Calculated properties

crystal	symmetry	case	method	remark	result
La3Rh2Si3	Cmcm	-	DFT (r2SCAN)	-	mean atomic volume 22 Å³/atom
CaLaRh4	F-43m	-	DFT (r2SCAN)	-	reflection dip wavelength λ_dip 500 nm; reflectance at the dip minimum 47 %
Ba2NiB2O6	R-3m, No. 166	-	r2SCAN+U	-	electric field gradient Vzz at O -7.64 ×10²¹ V/m²; EFG asymmetry parameter η at the O site 0.72; magnitude of the O quadrupole coupling constant 4.73 MHz; highest NQR transition frequency for O 1.31 MHz
Cu6TmCa2Ge6	Fmmm, No. 69	-	DFT (r2SCAN)	-	mean atomic volume 17 Å³/atom
C5H4N4S	Ibam, No. 72	-	r2SCAN+rVV10	-	E above hull 192 meV atom⁻¹; energy of cohesion 4.99 eV/atom; crystal density 1.67 g/cm³
BaVO(H2PO4)(PO4)·H2O	P21/c, No. 14	-	r2SCAN+U	-	hole eff. mass (b direction) 4.0 m_0
LiZrRhSn	F-43m	-	MS2	-	mean atomic volume 17 Å³/atom
BaSbAs	P21/m, No. 11	-	DFT (r2SCAN)	-	minimum distance from Sb to its nearest neighbors 2.902 Å; distance from antimony to the furthest atom in its first coordination sphere 2.902 Å
Pt2NiY2	Immm, No. 71	-	DFT (r2SCAN)	-	ε′(633 nm) -2.8; imaginary part of the relative permittivity at 633 nm 21
YNbRh2Sb2	Pmn21	-	r2SCAN+SOC	The undoped crystal's own electrons and holes change the coefficient by 10 μV/K or more up to 10¹⁸ per cm³ at 600 K and up to 10¹⁹ at 900 K, and the second set's often at heavier doping and lower temperature too. Those values hang on the gap, and on giving electrons and holes the same relaxation time. HSE06 gives these bands a gap of 1.07 eV	Seebeck coefficient Sa of the undoped material at 600 K 262 μV/K; Seebeck coefficient Sa of the undoped material at 900 K 157 μV/K; intrinsic Seebeck coefficient along the b axis at 600 K -560 μV/K; intrinsic Seebeck coefficient along the b axis at 900 K -278 μV/K; undoped c-axis Seebeck coefficient at 600 K -222 μV/K; undoped c-axis Seebeck coefficient at 900 K -221 μV/K
PdNb2	I4/mcm, No. 140	-2.4% biaxial strain parallel to (001)	PBEsol+DMFT	-	largest lasting magnetic moment of any d shell in the paramagnetic regime 0.165 μ_B; largest instantaneous d-shell moment m_inst 1.766 μ_B; mass enhancement factor 1.143
Fr2NaTbBr6	Fm-3m	-	r2SCAN+rVV10	-	CBM effective mass 1.60 m_0